C21H15BrO (space group P-1) by r²SCAN+rVV10 -> unit cell volume 762.3 Å³, number of atoms in the cell 76
LuIn2AuO6 (space group P-1) by HSE06 hybrid DFT -> unit cell volume 128.3 Å³, number of formula units Z 1
MnFe2Sb3 (space group P63/mcm) by r2SCAN meta-GGA -> unit cell volume 233.0 Å³, number of atoms in the cell 12, volume per atom 19.42 Å³
K3YV2O8 (space group P-3m1) by r2SCAN meta-GGA -> unit cell volume (14 atoms) 228.2 Å³
InS (space group R-3m) by rev-vdW-DF2 -> unit cell volume (hexagonal axes, Z = 6) 321.3 Å³
ScInSe3 (space group P2/m) by HSE06 hybrid DFT -> unit cell volume (Z = 2) 317.5 Å³
SnO2 (space group P42/nmc) by r2SCAN meta-GGA -> unit cell volume (Z = 2) 68.39 Å³
alpha-indium(I) chloride (space group P213) by rVV10 -> unit cell volume (64 atoms) 1895 Å³
V8Pd (space group I4/mmm) by PET-OMat-S (machine-learned potential) -> unit cell volume 245.3 Å³, number of formula units Z 2
Ga5SbAs4 (space group R3m) by DFT (PBE) -> unit cell volume (hexagonal axes) 750.6 Å³, number of formula units Z 3, volume per atom 25.02 Å³
Hf2NiCu3Al2 (space group P3m1) by DFT (PBEsol) -> unit cell volume 117.3 Å³, number of formula units Z 1
Sc2PbSnO6 (space group P4/mmm) by vdW-DF-C09 -> unit cell volume (10 atoms) 144.7 Å³, volume per atom 14.47 Å³
SnPtS2Te2 (space group Imm2) by r2SCAN meta-GGA -> unit cell volume (Z = 4) 640.2 Å³
ε-InSe (space group P-6m2) by HSE06+D3 -> unit cell volume 240.6 Å³, number of formula units Z 4
Hg6S5Se (space group P31m) by DFT (PBEsol) (remark: doubtful: two programs disagree under PBEsol) -> unit cell volume (12 atoms) 311.0 Å³
SnSi2CGe2 (space group Cm) by DFT (PBE) -> unit cell volume 231.5 Å³, number of formula units Z 2
Sn3N4 (space group I-43d) by r2SCAN meta-GGA -> unit cell volume (Z = 4) 416.5 Å³, volume per atom 14.87 Å³
ZrAuGa (space group P63mc) by SCAN+rVV10 -> unit cell volume 108.3 Å³, number of formula units Z 2
Be3HgS2Se2 (space group R3m) by PET-OMAD-S (machine-learned potential) -> unit cell volume (hexagonal axes, Z = 3) 426.7 Å³
FePd3B4 (space group Pm) by DFT (PBEsol) -> unit cell volume 76.52 Å³, number of formula units Z 1, volume per atom 9.565 Å³
HfTiS4 (space group P21) by HSE06 hybrid DFT -> unit cell volume (12 atoms) 224.7 Å³, volume per atom 18.73 Å³
Cu3Ga3Sn2 (space group P4mm) by DFT (PBE) -> unit cell volume 144.7 Å³, number of formula units Z 1
Ag4Ta3NbO12 (space group Im-3m) by r2SCAN meta-GGA -> unit cell volume (40 atoms) 496.3 Å³
NaPd (space group P-6m2) by r2SCAN meta-GGA -> unit cell volume 34.28 Å³, number of atoms in the cell 2
rock-salt HfN (space group Fm-3m) by SevenNet-l3i5 (machine-learned potential) -> unit cell volume (8 atoms) 93.40 Å³, volume per atom 11.67 Å³
La2TiWS6 (space group P-1) by r²SCAN+rVV10 -> unit cell volume 1730 Å³, number of atoms in the cell 80
Ta2PtAl3 (space group P63/mmc) by BEEF-vdW -> unit cell volume 188.1 Å³, number of atoms in the cell 12, volume per atom 15.68 Å³
2H-YCuO2 by PET-OMAD-S+D3(BJ) (machine-learned potential) -> unit cell volume 118.0 Å³, number of atoms in the cell 8
AgAl (space group P3m1) by DFT (PBE) -> unit cell volume (Z = 4) 136.1 Å³
BaCaBiScO6 (space group F-43m) by r2SCAN meta-GGA -> unit cell volume (40 atoms) 566.8 Å³
Co2AsP (space group P21/m) by r2SCAN meta-GGA -> unit cell volume 98.32 Å³, number of formula units Z 2, volume per atom 12.29 Å³
MnCoB2 (space group P21/m) by DFT (PBEsol) -> unit cell volume (8 atoms) 62.88 Å³